Computed values

orthorhombic CsPO2Cl2 [Pnma] by r2SCAN with spin–orbit coupling -> spin splitting of the valence band 0.00 meV, spin-splitting parameter α of the valence band 0.00 eV Å, energy separation of the spin-split conduction bands 0.00 meV, CB spin-splitting coefficient α 0.00 eV Å